Calculations on Fe3CoPdCu [P3m1] with PET-OMat-S (machine-learned potential) yield a cell volume V of 74.19 Å³ and a number of atoms in the cell of 6.